Computed values

- cubic intermetallic YMgAu2 [Fm-3m, cubic]: DFT (r2SCAN) bandgap calculated with spin–orbit coupling (SOC) 0.00 eV
- Mn2Pt5Zn [Pbam]: r2SCAN + SOC magnetocrystalline anisotropy energy per unit volume 0.87 MJ/m³, MAE 0.32 meV per magnetic atom, magnetocrystalline anisotropy field μ₀H_A 2.5 T, magnetic hardness parameter κ 1.19, upper bound on (BH)_max 154 kJ/m³, magnetic polarization J (spin only) 0.88 T
- tetragonal KNa4CuO2Te [P4/mmm, tetragonal]: r2SCAN + SOC r2SCAN band gap with spin-orbit coupling 1.67 eV
- GaPSe4 [P21/c]: r2SCAN+rVV10 and r2SCAN Fröhlich coupling constant α for electrons 0.768, e⁻ polaron binding energy 20 meV, polaron effective mass m*p (electron) 1.0 mₑ, hole Fröhlich parameter αh 0.797, stabilisation energy of the hole polaron 21 meV, hole effective mass including the polaron correction 1.1 mₑ
- tetragonal LuNi2Si2 (lutetium nickel silicide) [I4/mmm, tetragonal], under uniaxial strain of +1% in the [100] direction: DFT (r2SCAN) DOS near EF (about ±0.2 eV) 0.564 states/eV per atom, E(ε) − E(0) 0.819 meV/atom, applied uniaxial stress (σ > 0 for tension) 1.978 GPa
- triclinic Bi2ZnF12 (bismuth zinc fluoride) [P-1, triclinic]: r2SCAN+rVV10 E_hull 0.0 meV/atom, crystal binding energy relative to isolated atoms 3.31 eV per atom, theoretical density 5.93 g cm⁻³, energy of formation including the spin-orbit interaction -2.075 eV per atom
- monoclinic Cu3In2(PO4)4 [P2_1/c, monoclinic], at 600 kelvin: DFT (r2SCAN) median heat-carrier MFP 32 nm, median group velocity vg of the heat carriers 3.0 km s⁻¹, τ_median of heat-conducting phonons 8.5 ps
- SrThBr6 [Pmma], Sr on Th's site: r2SCAN+rVV10 with HSE06 band edges (remark: further charges may be stable) zero-phonon transition energy for electron capture by the q = -1 defect 2.66 eV, Franck–Condon shift for electron capture at charge -1 1.24 eV, average phonon energy for electron capture in charge state -1 16 meV, Huang–Rhys factor S (lower bound, electron capture, q = -1) 76.0, classical electron capture barrier for charge state -1 0.40 eV, emission peak energy for radiative electron capture in charge state -1 1.41 eV
- spinel Ni2GeO4, (001)-plane biaxial strain: -2%: PBEsol0 calculated energy gap 4.56 eV
- A-type Nd2O3, carriers: electrons: a model fitted to full electron-phonon transport (PBEsol, on bands fitted to HSE06's) highest direction-averaged electron power factor (PF), modelled by a fit to full matrix elements 4.2 μW/(cm K²)
- tetragonal AgGe (silver germanide) [I4/mmm, tetragonal]: DFT (r2SCAN) formation energy 0.43 eV per atom
- orthorhombic Ba3In2WO9 (barium indium tungsten oxide) [Immm, orthorhombic]: r2SCAN shifted to the HSE06 gap refractive index along the a axis at 589 nm 2.12, refractive index n along [010] at λ = 589 nm 2.13, nc(589 nm) 2.12
- La6BiSbSe6 [Cm]: DFT-PBEsol formation energy -1.65 eV per atom
- K4HgSb2 [R-3m]: r2SCAN+rVV10 5p-projected electron count per Sb site in the occupied bands 4.6, occupied Sb 5p band center relative to the valence band maximum -0.76 eV
- orthorhombic MgZn4S4Te [Imm2, orthorhombic]: M05 calculated direct band gap 3.153 eV
- monoclinic Na3NdSc2Te6 (sodium neodymium scandium telluride) [C2/m, monoclinic], point defect N_Te, 8j site at (0.25, 0.18, 0.27), most favorable growth conditions for the defect: r2SCAN+rVV10 with HSE06 band edges defect formation energy with EF halfway between the VBM and CBM 1.61 eV